Calculated properties

Q: What does r²SCAN+rVV10 give for Zn2Sn2As3P in #5 (temperature: 300 K)?
A: The median mean free path of heat carriers is 330 nm, the median phonon group velocity (heat-carrying modes) is 2.5 km s⁻¹ and the thermal-conductivity-weighted median phonon lifetime is 130 ps.

Task: estimate the r2SCAN result for delafossite AgRhO2 in R-3m (at 600 K).
Answer: median mean free path of heat carriers 34 nm, median phonon group velocity (heat-carrying modes) 3.6 km s⁻¹ and thermal-conductivity-weighted median phonon lifetime 8.1 ps

Task: estimate the r²SCAN+rVV10 result for Ba2Cu2ThSe5 in #12 (temperature: 300 K).
Answer: median mean free path of heat carriers 28 nm, median phonon group velocity (heat-carrying modes) 1.8 km s⁻¹ and thermal-conductivity-weighted median phonon lifetime 14 ps

Q: What does r²SCAN+U give for Fe3(BO3)2 in #58 (temperature: 600 K)?
A: The median mean free path of heat carriers is 7.1 nm, the median phonon group velocity (heat-carrying modes) is 3.4 km s⁻¹ and the thermal-conductivity-weighted median phonon lifetime is 2.1 ps.

Q: What does r2SCAN give for Ca6Sn2NF in #225 (temperature: 600 K)?
A: The median mean free path of heat carriers is 8.7 nm, the median phonon group velocity (heat-carrying modes) is 2.5 km s⁻¹ and the thermal-conductivity-weighted median phonon lifetime is 3.8 ps.

Q: What does r²SCAN+rVV10 give for K2Bi8Se13 in C2/m (at 300 K)?
A: The median mean free path of heat carriers is 25 nm, the median phonon group velocity (heat-carrying modes) is 1.4 km s⁻¹ and the thermal-conductivity-weighted median phonon lifetime is 16 ps.

Q: What does r²SCAN+rVV10 give for rhombohedral MoS2 (temperature: 600 K)?
A: The median mean free path of heat carriers is 67 nm, the median phonon group velocity (heat-carrying modes) is 3.8 km s⁻¹ and the thermal-conductivity-weighted median phonon lifetime is 14 ps.

Q: What does r2SCAN give for SrCa4P8 in #12 (temperature: 600 K)?
A: The median mean free path of heat carriers is 14 nm, the median phonon group velocity (heat-carrying modes) is 3.1 km s⁻¹ and the thermal-conductivity-weighted median phonon lifetime is 4.2 ps.

Task: estimate the r²SCAN+U result for spinel MgCo2O4 (temperature: 300 K).
Answer: median mean free path of heat carriers 220 nm, median phonon group velocity (heat-carrying modes) 4.5 km s⁻¹ and thermal-conductivity-weighted median phonon lifetime 36 ps

Q: What does r2SCAN give for MgGaF5 in #19 (temperature: 600 K)?
A: The median mean free path of heat carriers is 10 nm, the median phonon group velocity (heat-carrying modes) is 2.9 km s⁻¹ and the thermal-conductivity-weighted median phonon lifetime is 2.7 ps.

Task: estimate the r2SCAN result for Cu6WSiS8 in #186 (temperature: 300 K).
Answer: median mean free path of heat carriers 160 nm, median phonon group velocity (heat-carrying modes) 2.2 km s⁻¹ and thermal-conductivity-weighted median phonon lifetime 59 ps

Q: What does r²SCAN+rVV10 give for Ba2FeSbS5 in #62 (temperature: 300 K)?
A: The median mean free path of heat carriers is 30 nm, the median phonon group velocity (heat-carrying modes) is 2.0 km s⁻¹ and the thermal-conductivity-weighted median phonon lifetime is 15 ps.

Q: What does r²SCAN+rVV10 give for MgHgSe2 in #11 (temperature: 300 K)?
A: The median mean free path of heat carriers is 9.3 nm, the median phonon group velocity (heat-carrying modes) is 1.5 km s⁻¹ and the thermal-conductivity-weighted median phonon lifetime is 7.3 ps.

Q: What does r²SCAN+rVV10 give for AgMg2AlTe4 in #121 (temperature: 300 K)?
A: The median mean free path of heat carriers is 96 nm, the median phonon group velocity (heat-carrying modes) is 1.7 km s⁻¹ and the thermal-conductivity-weighted median phonon lifetime is 48 ps.

Q: What does r2SCAN give for La2MgRuO6 in #148 (temperature: 300 K)?
A: The median mean free path of heat carriers is 8.7 nm, the median phonon group velocity (heat-carrying modes) is 2.6 km s⁻¹ and the thermal-conductivity-weighted median phonon lifetime is 3.9 ps.

Task: estimate the r²SCAN+U result for KCrV2O7 in P2/c (at 600 K).
Answer: median mean free path of heat carriers 7.4 nm, median phonon group velocity (heat-carrying modes) 3.0 km s⁻¹ and thermal-conductivity-weighted median phonon lifetime 2.2 ps